Simulation summary

Crystal	Space group	System	Method	Highest power factor normalised by the relaxation time at room temperature [×10¹⁰ W/(m K² s)]	Highest power factor normalised by the relaxation time at 600 K [×10¹⁰ W/(m K² s)]	Highest power factor normalised by the relaxation time at 900 K [×10¹⁰ W/(m K² s)]
Cs3BP2	C2/c, no. 15	free carriers (electrons)	r2SCAN with spin–orbit coupling	10	25	34